Calculated properties

CuBa2O3 [Immm] / optB88-vdW / cell volume V 207.4 Å³ / number of atoms in the cell 12
Hg3Cd3S4Se2 [P3m1] / LDA / unit-cell volume 306.3 Å³ / number of atoms in the cell 12
Cr3VB2 [Fmm2] / PET-OMat-S (machine-learned potential) / volume of the conventional unit cell 232.7 Å³ / number of atoms in the cell 24
Pd3Ti [Pmmn] / PET-OMat-S (machine-learned potential) / cell volume V 121.3 Å³ / number of atoms in the cell 8
TaYRa2O6 [Fm-3m] / r2SCANh / unit cell volume (Z = 4) 618.8 Å³
BiCaLi [P63/mmc] / LDA / unit-cell volume (Z = 2) 145.0 Å³ / volume per atom 24.17 Å³
Sn3N4 [I-43d] / PET-MAD-S 1.6+D3(BJ) (machine-learned potential) / cell volume V (28 atoms) 413.9 Å³ / volume per atom 14.78 Å³
Ga3AlMn16Ti4 [P-43m] / r2SCAN (remark: doubtful: the cells may be in different spin or electronic states, so their differences needn't come from the stated change) / unit cell volume 296.5 Å³ / number of formula units Z 1
Al3Co2Rh [P4/mmm] / r2SCAN / volume of the unit cell (6 atoms) 71.90 Å³ / volume per atom 11.98 Å³
ZrSnSe2Te2 [Pm] / PBE+D3(BJ) / unit cell volume (Z = 1) 171.4 Å³
LaLi2KCl6 [P312] / r2SCAN+rVV10 / conventional cell volume 261.5 Å³ / number of atoms in the cell 10
Hf4CN3 [Cmmm] / r2SCAN / conventional cell volume 189.1 Å³ / number of atoms in the cell 16 / volume per atom 11.82 Å³
NbOIBr [P1] / SevenNet-l3i5+D3(BJ) (machine-learned potential) / conventional cell volume 202.1 Å³ / number of formula units Z 2
Heusler Co2MnSi / LDA / cell volume 166.6 Å³ / number of formula units Z 4
CaPd5Au2 [I4/mmm] / r2SCAN / volume of the conventional unit cell (Z = 2) 263.2 Å³
rhombohedral In2O3 / SevenNet-0 (machine-learned potential) / unit cell volume (hexagonal axes, 30 atoms) 398.6 Å³
SnTi2C MAX phase [P63/mmc] / BEEF-vdW / volume of the conventional unit cell (Z = 2) 120.6 Å³
Bi8Y7Ca8SbSe32 [C2/m] / HSEsol / unit cell volume (112 atoms) 3130 Å³ / volume per atom 27.95 Å³
AlCuW [P3112] / PBEsol / volume of the conventional unit cell 126.6 Å³ / number of formula units Z 3
PtSi [F-43m] / PBE / unit-cell volume (8 atoms) 160.0 Å³ / volume per atom 19.99 Å³
AlTa4GeC2 [P-6m2] / PET-OMat-S (machine-learned potential) / cell volume (Z = 1) 115.4 Å³
gamma-H2CdO2 / PBEsol / cell volume 196.3 Å³ / number of atoms in the cell 20
MgZnSSe [P63mc] / PET-OMat-S (machine-learned potential) / unit-cell volume (8 atoms) 187.4 Å³
CuCsBr4 [I4/mcm] / r2SCAN+rVV10 / unit-cell volume 879.4 Å³ / number of atoms in the cell 24
CuGePS [Pmn21] / r2SCAN / unit cell volume 149.7 Å³ / number of atoms in the cell 8 / volume per atom 18.71 Å³
Ge3SeTe2 [P3m1] / LDA / unit cell volume (6 atoms) 146.4 Å³ / volume per atom 24.40 Å³
SnZnK2 [P63/mmc] / r2SCAN+rVV10 / unit-cell volume (8 atoms) 260.7 Å³
Ni6Au2Pd3Mn [Pmm2] / MACE-MPA-0 (machine-learned potential) / cell volume V 163.8 Å³ / number of atoms in the cell 12 / volume per atom 13.65 Å³
CaAu2Se4 [I41/a] / MACE-MPA-0 (machine-learned potential) / volume of the unit cell 712.2 Å³ / number of formula units Z 4
Co [Cmcm] / EAM (force field) / unit cell volume (4 atoms) 47.97 Å³
GeSi2 [I-4m2] / GFN1-xTB (tight binding) / unit cell volume (Z = 4) 273.0 Å³
NbAl3 [Pm-3m] / MACE-MPA-0 (machine-learned potential) / unit cell volume (Z = 1) 63.63 Å³